First-principles data

When NbSb (P63/mmc, hexagonal) is calculated with r²SCAN, the shear modulus is 65 GPa and the Young's modulus is 166 GPa.
When LiN (Pmmm) is calculated with r²SCAN, the volume is 9 Å³/atom.